With r2SCAN, we obtain for CuAu6Al (No. 65) an unscreened free-carrier plasma energy ħω_p of 7.11 eV, a minimum principal-axis bare plasma energy ħω_p,min of 6.20 eV, a LSPR quality factor −ε′/ε″ (λ = 633 nm) of 1.1, a solar absorptance α_s (opaque) of 24 %, a daylight transmission at 10 nm thickness of 38 % and a spectral width of the hyperbolic regime of 0.00 eV.
With r2SCAN, we obtain for CaCuAg (P21/c) an unscreened free-carrier plasma energy ħω_p of 4.45 eV, a minimum principal-axis bare plasma energy ħω_p,min of 3.97 eV, a lowest plasmon energy of 8.52 eV, a LSPR quality factor −ε′/ε″ (λ = 633 nm) of 1.0, a solar absorptance α_s (opaque) of 30 % and a daylight transmission at 10 nm thickness of 41 %.